Ag2SiO3 [P212121], holes by HSE06 with spin–orbit coupling -> peak relaxation-time-normalized power factor at room temperature 6.6 ×10¹⁰ W/(m K² s), peak relaxation-time-normalized power factor at 600 K 11 ×10¹⁰ W/(m K² s), peak relaxation-time-normalized power factor at 900 K 15 ×10¹⁰ W/(m K² s)